Calculations on double perovskite Ba₂MnWO₆ [Fm3̄m] with r2SCAN+U yield a volume of the conventional unit cell of 556.0 Å³ and a number of formula units Z of 4.
With PET-OMat-S (machine-learned potential), we obtain for Ba₂AlTe₄ [P2₁/m] a cell volume (14 atoms) of 531.5 Å³.
With r2SCAN meta-GGA, we obtain for MgSb2O6 [P42/mnm] a cell volume (18 atoms) of 201.8 Å³.
With r2SCAN+rVV10, we obtain for Dy₄Se₃ [R3̄m] a unit-cell volume (hexagonal axes, Z = 3) of 525.8 Å³ and a volume per atom of 25.04 Å³.
Calculations on La8Te2S2I5 [P-3m1] with r2SCAN+rVV10 yield a unit cell volume of 559.0 Å³ and a number of atoms in the cell of 17.
Calculations on Ca2Zr2Se3Te3 [Amm2] with PET-OMat-S (machine-learned potential) yield a cell volume V (20 atoms) of 651.7 Å³.
Calculations on SrSnZr₂O₆ [Pmm2] with GGA-PBE yield a cell volume of 148.1 Å³ and a number of formula units Z of 1.
With r2SCAN+U, we obtain for Ca₂CoFeO₆ [P2₁/c] a conventional cell volume (20 atoms) of 213.8 Å³ and a volume per atom of 10.69 Å³.
With PET-OMat-S (machine-learned potential), we obtain for BaSrPb [P4/nmm] a unit cell volume of 268.4 Å³ and a number of atoms in the cell of 6.
With rev-vdW-DF2, we obtain for HfSTe [P21/m] a unit cell volume (Z = 2) of 162.5 Å³.
Calculations on antifluorite Li₂S with AM05 yield a cell volume V of 183.7 Å³ and a number of atoms in the cell of 12.
With r2SCAN meta-GGA, we obtain for HfTaNbC3 [P3m1] a unit-cell volume of 69.48 Å³ and a number of atoms in the cell of 6.
With r2SCAN meta-GGA, we obtain for TiGe2 [Cmcm] a unit cell volume (Z = 4) of 192.7 Å³ and a volume per atom of 16.06 Å³.
With MACE-MPA-0 (machine-learned potential), we obtain for Sr3CaRh2Ag2N2 [Fmmm] a unit cell volume (40 atoms) of 883.5 Å³ and a volume per atom of 22.09 Å³.
Calculations on Cu₅Ni [P6̄m2] with MACE-MPA-0 (machine-learned potential) yield a unit cell volume (Z = 1) of 70.80 Å³.
With r2SCAN+rVV10, we obtain for RbBa₂PaS₅ [Immm] a volume of the conventional unit cell of 583.7 Å³ and a number of atoms in the cell of 18.